Computed values

PET-OMat-S (machine-learned potential) gives NbPt₂Te₆ (space group C2/m, #12) a volume of the unit cell (18 atoms) of 493.9 Å³ and a volume per atom of 27.44 Å³.
DFT-PBE predicts that CuAu-ordered GaP₀.₅As₀.₅ has a unit cell volume of 88.91 Å³ and a number of atoms in the cell of 4.
SevenNet-l3i5 (machine-learned potential) predicts that Ti₃NbN₄ (space group Pm3̄m, #221) has a cell volume (8 atoms) of 80.06 Å³.
r²SCAN+rVV10 predicts that C₁₀H₈CdN₆Se₂ (space group P2₁/c, #14) has a volume of the conventional unit cell of 669.1 Å³ and a number of formula units Z of 2.
DFT-PBE gives fcc iron (space group Fm3̄m, #225) (remark: not the ground state) a unit cell volume of 42.22 Å³, a number of atoms in the cell of 4 and a volume per atom of 10.55 Å³.
DFT-r2SCAN predicts that MnZn (space group P4/mmm, #123) (remark: doubtful) has a cell volume of 28.76 Å³ and a number of formula units Z of 1.
DFT-r2SCAN predicts that BaAgPSe4 (space group I-4) (remark: doubtful: it relaxed to a cell whose proportions differ from the given one's by over 8%) has a volume of the conventional unit cell (Z = 2) of 458.0 Å³.
DFT-PBEsol gives PbSnMgTe3 (space group Imm2) a volume of the conventional unit cell (Z = 2) of 361.7 Å³ and a volume per atom of 30.14 Å³.